r2SCAN with HSE06 band edges run on stannite GaZn₂CuSe₄, Se monovacancy, in the growth that favours it most finished: formation energy for EF in the middle of the band gap = 2.32 eV
DFT-r2SCAN run on NaRuO2F2 (P21/c) finished: maximum spin moment within an atomic sphere = 1.14 μ_B, avg. spin splitting (VBM − 1 eV to VBM) = 0.043 eV, avg. spin splitting (CBM to CBM + 1 eV) = 0.024 eV, stabilization energy of the best altermagnetic state over the best competing magnetic state = 0.0 meV per magnetic atom
r2SCAN+rVV10 run on cubic LaAlO₃(110) deposited on cubic HfN(100) (remark: carriers leaked into the film; an idealized interface; this method failed its lab check) finished: relaxed-ion interfacial 1/C = 1.1 m²/F, relaxed-ion EOT penalty = 0.4 Å
r2SCAN+SOC run on CaSr₂BN₃ (P4/mmm), conduction electrons finished: Seebeck coefficient (1e+18 cm⁻³ doping, 300 K) = -361 uV/K, Seebeck coefficient (1e+19 cm⁻³ doping, 300 K) = -176 uV/K, Seebeck coefficient (1e+20 cm⁻³ doping, 300 K) = -52 uV/K
DFT-r2SCAN run on Ru₂LaZnGe₂ (P4mm), on the lattice of MgLaRu2Ge2 finished: electronic density of states near the Fermi level (within about 0.2 eV) = 0.368 states/eV per atom, intraband plasma frequency ωp (isotropic average) = 2.917 eV, ab-plane unscreened plasma frequency = 3.020 eV, ħω_p,c = 2.698 eV, direction-averaged resistivity scaling figure of merit (ρ0λ) = 25.52 10⁻¹⁶ Ω m², product of resistivity and electron mean free path in the ab plane = 23.02 10⁻¹⁶ Ω m²
r2SCAN+SOC run on MnRbCsBr₄ (P2₁/m) finished: magneto-crystalline anisotropy energy density K_MCA = 0.011 MJ/m³, MCA energy = 0.017 meV per magnetic atom
DFT-r2SCAN run on Ag₃Au (I4/mmm) finished: atomic volume = 17.3 Å3/atom
DFT-r2SCAN run on Al₂GeO₅ (Cmcm) finished: root-mean-square displacement of Al along one axis at 0 K = 0.043 Å, root-mean-square displacement of Ge along one axis at 0 K = 0.033 Å, root-mean-square displacement of O along one axis at 0 K = 0.052 Å
DFT-HSE06 run on GaAlAg₂O₄ (P6̄m2), 2 + 2 superlattice finished: formation enthalpy = -1.68 eV per atom
DFT-PBEsol run on ZnCsSb (P6̄m2) finished: C13 = 7.13 GPa, C33 = 39.06 GPa, C44 = 11.24 GPa, Voigt-Reuss-Hill Poisson ratio ν_VRH = 0.232, polycrystalline longitudinal sound velocity = 3.154 km/s, polycrystalline shear wave velocity = 1.862 km/s
RPBE run on Ir₃Cr (I4/mmm), (112) face finished: adsorption energy of atomic hydrogen at the GGA-RPBE level = -0.45 eV, RPBE Ead(OH) = -0.02 eV, E_ads(H) − E_ads(OH) (RPBE) = -0.43 eV
DFT-r2SCAN run on ZnIr₂Ta (Pmmm) finished: bulk modulus K = 262 GPa
r2SCAN+rVV10 run on amorphous Ge3Sb2Te6 (remark: a learned potential made the glass; its conductivities tend to be high) finished: κ_min (Cahill-Pohl, 300 K) = 0.26 W/m-K, Cahill-Pohl lower limit to the thermal conductivity at high T = 0.27 W/m-K, longitudinal acoustic (LA) sound velocity vLA = 2.36 km/s, shear wave velocity = 1.29 km/s
DFT-r2SCAN run on NaCl-type LiH finished: frequency of the strongest IR mode = 606 cm^-1, band strength A of the most intense IR absorption = 3332 km/mol, total IR intensity = 3332 km/mol, highest polar longitudinal optical phonon frequency = 1125 cm^-1; vs lab value: zone-centre LO phonon = 1120 cm⁻¹ (natural Li, infrared reflectivity)
HSE06+SOC run on junction between CdSe₀.₀₆₂₅Te₀.₉₃₇₅ and Hg₀.₄₃₇₅Zn₀.₅₆₂₅Te, coherently strained to (001)-oriented CdTe finished: CBO (Hg₀.₄₃₇₅Zn₀.₅₆₂₅Te relative to CdSe₀.₀₆₂₅Te₀.₉₃₇₅) = -0.246 eV, VBO (CdSe₀.₀₆₂₅Te₀.₉₃₇₅ relative to Hg₀.₄₃₇₅Zn₀.₅₆₂₅Te) = -0.349 eV, theoretical band gap of CdSe₀.₀₆₂₅Te₀.₉₃₇₅ = 1.199 eV, theoretical band gap of Hg₀.₄₃₇₅Zn₀.₅₆₂₅Te = 0.604 eV
r2SCAN+SOC run on CdCu₂GeTe₂Se₂ (C2) (remark: The undoped crystal's own electrons and holes change the coefficient by 10 μV/K or more up to 10¹⁸ per cm³ at 300 K, up to 10¹⁹ at 600 K and up to 10²⁰ at 900 K, and the second set's often at heavier doping and lower temperature too. Those values, of which some even have their sign reversed, hang on the gap, and on giving electrons and holes the same relaxation time. r2SCAN usually makes a gap too narrow. HSE06 gives these bands a gap of 0.69 eV) finished: intrinsic S(300 K) along the σ_max axis = -162 uV/K, intrinsic S(600 K) along the σ_max axis = -111 uV/K, intrinsic S(900 K) along the σ_max axis = -138 uV/K, S (undoped, second-best conducting axis, 300 K) = -191 uV/K, S (undoped, second-best conducting axis, 600 K) = -132 uV/K, S (undoped, second-best conducting axis, 900 K) = -97 uV/K
r2SCAN+U+rVV10 shifted to the HSE06 gap run on TiKCl₃ (P1) finished: refractive index at 589 nm for light polarized at 53° to b = 1.73, refractive index (589 nm, 24° from c) = 1.75, refractive index along the a axis at 589 nm = 1.86
DFT-r2SCAN run on TaVRuGa (F-43m) finished: net magnetic moment μ = 0.74 μ_B/atom
r2SCAN+SOC run on ZrIn₃Y₃Se₈ (R3̄m) (remark: The undoped crystal's own electrons and holes change the coefficient by 10 μV/K or more up to 10¹⁸ per cm³ at 300 K, up to 10¹⁹ at 600 K and up to 10¹⁹ at 900 K, and the second set's often at heavier doping and lower temperature too. Those values hang on the gap, and on giving electrons and holes the same relaxation time. r2SCAN usually makes a gap too narrow. HSE06 gives these bands a gap of 0.48 eV) finished: intrinsic S at room temperature (DOS scattering model) = 375 uV/K, intrinsic S at T = 600 K (DOS scattering model) = 219 uV/K, intrinsic S at T = 900 K (DOS scattering model) = 169 uV/K
DFT-HSE06 run on SrSiN₂ (P2₁/c), S substituting for N, site 4e at 0.29 0.09 0.92 (remark: further charges may be stable) finished: (+1/0) charge transition level above the VBM = 3.15 eV, donor ionization energy (+1/0) = 0.92 eV, acceptor ionization energy (0/-1) = 3.84 eV, (0/-1) charge transition level below the CBM = 0.24 eV, (-1/-3) charge transition level above the VBM = 3.89 eV, (-1/-3) charge transition level below the CBM = 0.18 eV
DFT-r2SCAN run on Al₆Cd₄O₁₂S (I4̄3m) finished: ΔE_hull = 0.0 meV atom⁻¹, crystal binding energy relative to isolated atoms = 5.30 eV per atom, theoretical density = 4.01 g/cc
DFT-r2SCAN run on GaCa₂Si₃ (Fmmm) finished: ħω_p = 4.62 eV, rms electron group velocity at EF = 6.38 ×10⁵ m/s, figure of merit ρ0λ = 15.6 ×10⁻¹⁶ Ω m², minimum plasma energy ħω_p = 3.11 eV, largest principal plasma frequency = 5.23 eV, resistivity–mean free path product along the best axis = 12.6 ×10⁻¹⁶ Ω m²
DFT-r2SCAN run on MoLaN₃ (R3c) (remark: signs depend on the cell's orientation) finished: r33 Pockels coefficient = -13.7 pm/V, r51 Pockels coefficient = -13.3 pm/V, r13 Pockels coefficient = -4.79 pm/V, r22 Pockels coefficient = -4.06 pm/V
HSE03 run on GaNi₅P (P4/mmm), +1% biaxial strain in the (100) plane finished: theoretical bandgap energy = 0.00 eV
DFT-r2SCAN run on red ZnP₂, self-localized hole (remark: no self-trapped carrier was found) finished: self-trapping energy = 0.00 eV
DFT-r2SCAN run on Fe₄TaB₂ (Cmmm) finished: total spin moment (SOC included) = 9.34 μB per formula unit
r2SCAN+rVV10 run on BeCl2 (I41/acd) finished: lattice thermal conductivity along the a axis at room temperature from the Boltzmann transport equation with r2SCAN = 1.41 W/m-K, lattice thermal conductivity along the b axis at room temperature (BTE, r2SCAN) = 1.41 W/m-K, c-axis lattice thermal conductivity at room temperature from the Boltzmann transport equation with r2SCAN = 1.82 W/m-K, phonon MFP at 50% of cumulative κL at room temperature from the Boltzmann transport equation with r2SCAN = 21.7 nm, mean κ_lat at room temperature with no phonon–isotope scattering (r2SCAN phonon BTE) = 1.57 W/m-K, r2SCAN BTE 4ph share of heat-carrying phonon scattering at room temperature = 9.0 %
DFT-r2SCAN run on Mg₂Sc (I4/mmm) finished: magnitude of CQ(Mg) = 1.12 MHz, highest ν_NQR(Mg) = 0.337 MHz
DFT-r2SCAN run on AlPt₄Zr₂Si₃ (P4̄m2) finished: formation enthalpy = -1.03 eV per atom
DFT-r2SCAN run on Ba2Ir2Sn2B (C2/m) finished: density of states at the Fermi level = 0.36 per eV per atom
DFT-r2SCAN run on Cu₄Sr₂GeSi₃ (P4̄m2) finished: average Sr Bader charge = 1.35 e, average Cu Bader charge = -0.34 e, average Ge Bader charge = -0.27 e, average Si Bader charge = -0.36 e
DFT-HSE06 run on Mg2Al2S5 (P-3m1), S on Al's site finished: (+1/0) charge transition level above the VBM = 0.16 eV, donor ionization energy (+1/0) = 2.78 eV, acceptor ionization energy (0/-1) = 0.70 eV, (0/-1) charge transition level below the CBM = 2.24 eV, (-1/-2) charge transition level above the VBM = 1.97 eV, (-1/-2) charge transition level below the CBM = 0.97 eV